Calculations on HgUCl4 (space group C2/c) with r²SCAN+rVV10 shifted to the HSE06 gap yield a refractive index n for 589 nm light polarised nearly normal to the b–c plane of 2.02, a nb(589 nm) of 2.07 and a RI at 589 nm (8° from the c axis) of 2.12. Calculations on K3Cu2Cl9 (space group P-3m1) with r²SCAN shifted to the HSE06 gap yield a RI at 589 nm (polarization ⊥ c) of 2.81 and a refractive index along the c axis at 589 nm of 2.95.